We ran hybrid DFT (HSE06) on K₂NaBiBr₆ in P2₁/c and found that its computed band gap is 4.2 eV.

We ran DFT (r2SCAN) on NiIr₄Ga₅ in P4/mmm and found that its volume-specific absorption cross-section σ_abs/V of a small sphere in H₂O (400–700 nm) is 16 μm²/μm³ and its volume-specific absorption cross-section σ_abs/V of a small sphere in H₂O (700–1350 nm) is 5.9 μm²/μm³.

When electrons trapped by the film itself in amorphous Al2O3 is calculated with hybrid DFT (HSE06) (remark: this method failed its lab check; a learned potential made the glass; often metastable), the CTL standard deviation across sites, (0/-1), relative to E_VBM is 0.17 eV.

We ran DFT (r2SCAN) on Zn₂Ga₆Sn in C2/m and found that its computed electronic band gap Eg with SOC included is 0.00 eV.

When Mo2Ga2C in P-3m1 is calculated with DFT (r2SCAN), the mean atomic volume is 14 Å³/atom.

When La on Sr's site in tetragonal SrHfO3 in I4/mcm (in the growth that favours it most) is calculated with r2SCAN with HSE06 band edges (remark: further charges may be stable; The perfect crystal gains by a distortion that a defect or a carrier set off in another calculation, so it is probably unstable at 0 K, and these numbers are for the undistorted form), the defect formation energy E^f for a mid-gap Fermi level is -1.62 eV.

When H vacancy in rock-salt RbH in Fm-3m is calculated with r2SCAN+rVV10 with HSE06 band edges, the zero-phonon line energy E_ZPL for capture of a hole by the defect with charge 0 is 2.40 eV, the E_rel (h⁺ capture at q = 0) is 0.61 eV, the mean phonon energy ħω for hole capture at q = 0 is 77 meV, the lower-bound Huang-Rhys factor for capture of a hole by the defect with charge 0 is 7.9, the classical barrier ΔEb for non-radiative hole capture in the 0 charge state is 1.31 eV and the peak photon energy emitted if hole capture by the 0 charge state is radiative is 1.79 eV.

When Pd₅Au₂Bi in I4/mmm is calculated with DFT (r2SCAN), the real part ε1 of the complex permittivity for 633 nm light is -9.0 and the imaginary part of the dielectric function at 633 nm is 24.